Simulation summary

r2SCAN with HSE06 band edges predicts that Li_Cd in CuCdGaS3 (space group Cm, #8) has an E(0/-) - E_VBM of 0.07 eV and an E_CBM - E(0/-) of 1.35 eV.
r2SCAN with HSE06 band edges predicts that Cl_O in Li2GeO3 (space group Cmc21, #36) (8b position, fractional coordinates 0.15, 0.18, 0.4) has an E(+/-) - E_VBM of 4.20 eV and an E_CBM - E(+/-) of 1.47 eV.
HSE06 gives V_O in ordered Ba0.5Ca0.5O (space group Pnma, #62) (4c (0.16, 0.25, 0.75)) (remark: further charges may be stable) an E(2+/+) - E_VBM of 2.38 eV, an E_CBM - E(2+/+) of 1.89 eV, an E(+/0) - E_VBM of 3.62 eV and an E_CBM - E(+/0) of 0.65 eV.
HSE06 gives Se_Cl in AuCl (space group I41/amd, #141) an E(0/-) - E_VBM of 1.15 eV and an E_CBM - E(0/-) of 1.00 eV.
r2SCAN gives Ag_i in a-Si36.36N18.18O45.45 (at.%) (averaged over sites) (remark: the same calculation in HSE06 failed its lab check in oxides; a learned potential made the glass) an E(2+/+) - E_VBM of -0.93 eV, an E(+/0) - E_VBM of 2.79 eV, an E(0/-) - E_VBM of 2.96 eV and an E(+/-) - E_VBM of 2.87 eV.
HSE06 gives Mg_Ga in Cu2Ga2SeS3 (space group C2, #5) an E(0/-) - E_VBM of 0.07 eV and an E_CBM - E(0/-) of 1.86 eV.
HSE06 gives H_i in Ba3S4I2 (space group C2/c, #15) an E(+/-) - E_VBM of 1.23 eV and an E_CBM - E(+/-) of 2.02 eV.
HSE06 gives O_i in ordered Hf0.25Zr0.75O2 (space group I-42m, #121) an E(0/2-) - E_VBM of 2.38 eV and an E_CBM - E(0/2-) of 3.46 eV.
HSE06 predicts that the (N_O–In_Hf) defect complex in monoclinic HfO2 has an E(4+/3+) - E_VBM of 0.74 eV, an E_CBM - E(4+/3+) of 4.95 eV, an E(3+/+) - E_VBM of 1.60 eV, an E_CBM - E(3+/+) of 4.09 eV, an E(+/2-) - E_VBM of 2.10 eV and an E_CBM - E(+/2-) of 3.59 eV.
HSE06 gives O vacancy in Er2Ge2O7 (space group P41212) (site 8b at 0.03 0.08 0.87) (remark: further charges may be stable; 4f levels left out) an E(2+/0) - E_VBM of 2.88 eV and an E_CBM - E(2+/0) of 2.90 eV.
r2SCAN with HSE06 band edges predicts that Li_Sr in SrSiO3 (space group Pm-3m, #221) (remark: further charges may be stable) has an E(0/-) - E_VBM of 0.63 eV and an E_CBM - E(0/-) of 4.09 eV.
DD-RSH-CAM predicts that Li_Sr in Sr(NO3)2 (space group Pa-3, #205) (remark: further charges may be stable) has an E(0/-) - E_VBM of 3.13 eV and an E_CBM - E(0/-) of 6.13 eV.
DD-RSH-CAM predicts that O_N in Hf3N4 (space group C2/m, #12) (4i Wyckoff site with reduced coordinates (0.15, 0, 0.34)) (remark: further charges may be stable) has an E(+/0) - E_VBM of 1.99 eV and an E_CBM - E(+/0) of 0.00 eV.
r2SCAN+rVV10 with HSE06 band edges predicts that P_i in Cs2RbInP2 (space group Ibam, #72) has an E(2+/+) - E_VBM of 0.16 eV, an E_CBM - E(2+/+) of 1.40 eV, an E(+/0) - E_VBM of 0.38 eV, an E_CBM - E(+/0) of 1.18 eV, an E(0/-) - E_VBM of 1.26 eV and an E_CBM - E(0/-) of 0.29 eV.
HSE06 gives Mg on Ga's site in zinc-blende GaSb (space group F-43m) an E(0/-) - E_VBM of 0.02 eV and an E_CBM - E(0/-) of 0.86 eV.
r2SCAN with HSE06 band edges gives B_N in α-Si3N4 (crystallographic site 2a located at 0, 0, 0.29) an E(2+/+) - E_VBM of 0.11 eV, an E_CBM - E(2+/+) of 6.02 eV, an E(+/0) - E_VBM of 0.74 eV, an E_CBM - E(+/0) of 5.40 eV, an E(0/-) - E_VBM of 3.91 eV and an E_CBM - E(0/-) of 2.22 eV.
HSE06 predicts that Mg_In in ZnInAsTe (space group R3m, #160) has an E(0/-) - E_VBM of 0.04 eV and an E_CBM - E(0/-) of 0.98 eV.
r2SCAN with HSE06 band edges predicts that F on O's site in K4Er3ScO8 (space group R-3m) (site 18h at 0.16 0.84 0.56) (remark: further charges may be stable; 4f levels left out) has an E(+/0) - E_VBM of 4.76 eV and an E_CBM - E(+/0) of 0.74 eV.
r2SCAN gives the (Mo_In–Hf_In) defect complex in c-In2O3 (remark: Hf_In–Mo_In(+4) may not be converged) an E(4+/3+) - E_VBM of 0.77 eV.
HSE06 gives Y_Sr in SrLaGaO4 (space group I4mm, #107) (remark: further charges may be stable) an E(+/0) - E_VBM of 4.77 eV and an E_CBM - E(+/0) of 0.01 eV.
r2SCAN with HSE06 band edges gives Cl on S's site in marcasite FeS2 (space group Pnnm) an E(+/0) - E_VBM of 1.14 eV, an E_CBM - E(+/0) of 1.10 eV, an E(0/-) - E_VBM of 1.73 eV and an E_CBM - E(0/-) of 0.50 eV.
HSE06 predicts that the (F_O–F_O) defect complex in sinoite (Si2N2O) has an E(2+/0) - E_VBM of 3.29 eV, an E_CBM - E(2+/0) of 3.31 eV, an E(0/2-) - E_VBM of 4.48 eV and an E_CBM - E(0/2-) of 2.13 eV.
DD-RSH-CAM predicts that H_i in Sr3TeS2 (space group Immm, #71) has an E(+/-) - E_VBM of 1.89 eV and an E_CBM - E(+/-) of 1.37 eV.
HSE06 gives V_Mg in Na4MgTeO6 (space group C2, #5) (remark: further charges may be stable) an E(3+/2+) - E_VBM of 0.16 eV, an E_CBM - E(3+/2+) of 4.45 eV, an E(2+/-) - E_VBM of 1.19 eV, an E_CBM - E(2+/-) of 3.41 eV, an E(-/2-) - E_VBM of 1.86 eV and an E_CBM - E(-/2-) of 2.75 eV.